Task: estimate the TM result for B1 strontium oxide.
Answer: unit-cell volume 138.3 Å³, number of atoms in the cell 8 and volume per atom 17.28 Å³

Task: estimate the r2SCAN result for Ba3Al2N4 (Pnna).
Answer: unit-cell volume 637.2 Å³ and number of formula units Z 4

Q: What does SOGGA11 give for PtIr2NiGe4 (Pm)?
A: The unit-cell volume is 126.0 Å³ and the number of atoms in the cell is 8.

Q: What does PET-OMAD-S (machine-learned potential) give for orthorhombic VPd2 (Immm, orthorhombic)?
A: The unit-cell volume (Z = 2) is 83.06 Å³.

Q: What does r2SCAN give for MnP-type nickel monosilicide?
A: The unit-cell volume is 95.12 Å³ and the number of atoms in the cell is 8.

Task: estimate the PET-OMat-S (machine-learned potential) result for orthorhombic Pd5Cd (Cmmm, orthorhombic).
Answer: unit-cell volume 192.1 Å³, number of atoms in the cell 12 and volume per atom 16.01 Å³

Task: estimate the HSE06 result for TiCoGe (Cmc21).
Answer: unit-cell volume (Z = 4) 163.4 Å³

Task: estimate the HSE06 result for cubic SnZn3S4 (P-43m, cubic).
Answer: unit-cell volume 185.0 Å³ and number of atoms in the cell 8

Q: What does r²SCAN0 give for Na2CaMgF6 (R3)?
A: The unit-cell volume (hexagonal axes, 30 atoms) is 384.9 Å³ and the volume per atom is 12.83 Å³.

Q: What does r2SCAN give for tetragonal LiSr4(PO4)3 (I-42d, tetragonal)?
A: The unit-cell volume is 1116 Å³ and the number of formula units Z is 4.

Task: estimate the rev-vdW-DF2 result for trigonal Ge2Sb2S5 (P-3m1, trigonal).
Answer: unit-cell volume 202.0 Å³, number of atoms in the cell 9 and volume per atom 22.45 Å³

Q: What does MACE-MPA-0 (machine-learned potential) give for orthorhombic NiCu2Al4 (Cmmm, orthorhombic)?
A: The unit-cell volume (Z = 2) is 195.5 Å³.